In experiments on NiCO3 (rhombohedral, R-3c), the density is 4.389 g/cm³. With r2SCAN+U, we obtain for NiCO3 [P6322] a ρ_calc of 4.26 g/cm3.